Calculated properties

According to r²SCAN, Mg₃CoO₄ [No. 65] (remark: other calculations of this phase find no net moment) has a net magnetic moment of 3.00 μB per formula unit.
According to r2SCAN+rVV10, CuNi₄Se₅ [No. 11] (remark: the magnetic order is undecided) has a net magnetic moment of 0.18 μB per formula unit.
According to HSE06, CsRbGeF₆ [No. 149] has a net magnetic moment of 0.00 μB per formula unit.
At the EV93 level, CrRh₄ [No. 87] shows a net magnetic moment of 1.67 μB per formula unit.